{"compound": "HfSeTe", "space_group": "P3m1, trigonal", "system": "at 4.5 GPa", "method": "MS2", "density of states within about 0.2 eV of the Fermi level [states/eV per atom]": 0.221, "mean Fermi velocity [10⁵ m/s]": 4.131}
{"compound": "intermetallic IrPtSn2", "space_group": "Pmma, orthorhombic", "method": "r2SCAN meta-GGA", "electrons per atom (filled shells, Pt 5d)": 9.0, "band centre from the Fermi level (filled shells, Pt 5d) [eV]": -3.70, "electrons per atom (filled shells, Ir 5d)": 8.2, "band centre from the Fermi level (filled shells, Ir 5d) [eV]": -2.72, "electrons per atom (filled shells, Sn 5s)": 1.4, "band centre from the Fermi level (filled shells, Sn 5s) [eV]": -7.82}